Calculated properties

Ca2ZrPbO6 (#14); r2SCAN meta-GGA; average nearest-neighbor distance at the 8-coordinate Ca site 2.576 Å
Ca2N2H (#15); r2SCAN meta-GGA; average nearest-neighbor distance at the 8-coordinate Ca site 2.555 Å